DFT results

Q: What does PET-OMAD-S (machine-learned potential) give for O8 Sn3 Ti1 [C222]?
A: The unit cell volume (Z = 2) is 316.6 Å³.

Task: estimate the PBE+D3(BJ) result for AlB5N6 [Amm2].
Answer: cell volume 236.7 Å³ and number of atoms in the cell 24

Q: What does GFN1-xTB (tight binding) give for Al1 Ga1 In3 P5 [C222$_1$]?
A: The unit cell volume (40 atoms) is 977.4 Å³.

Q: What does r2SCAN give for Al1 Cu2 Ga1 S4 [I$\bar{4}$]?
A: The unit cell volume (16 atoms) is 295.7 Å³ and the volume per atom is 18.48 Å³.

Task: estimate the LDA result for MnRu2Bi [Fm-3m].
Answer: cell volume 243.1 Å³ and number of formula units Z 4

Q: What does r2SCAN give for Ag1 O3 Te1 [P2$_1$/c]?
A: The volume of the unit cell is 603.6 Å³ and the number of atoms in the cell is 40.

Task: estimate the r2SCAN+rVV10 result for RbK2Au3As2 [R-3m].
Answer: unit cell volume (hexagonal axes) 654.2 Å³, number of atoms in the cell 24 and volume per atom 27.26 Å³

Task: estimate the r2SCAN result for Hg2 S2 Te3 Zn3 [R3m].
Answer: volume of the conventional unit cell (hexagonal axes, 30 atoms) 823.0 Å³

Q: What does PET-OMat-S (machine-learned potential) give for Na2 Nb1 O6 Ta1 [P4/mmm]?
A: The unit cell volume is 127.3 Å³ and the number of formula units Z is 1.

Q: What does r2SCAN+rVV10 give for Ga1 Ir1 Se3 [R3m]?
A: The unit-cell volume (hexagonal axes) is 332.4 Å³, the number of atoms in the cell is 15 and the volume per atom is 22.16 Å³.

Task: estimate the revPBE result for 4H-SiC [P6$_3$mc].
Answer: unit cell volume (8 atoms) 85.33 Å³

Task: estimate the PET-MAD-S 1.6 (machine-learned potential) result for Ag1 Al1 S2 [P3m1].
Answer: cell volume V (4 atoms) 73.56 Å³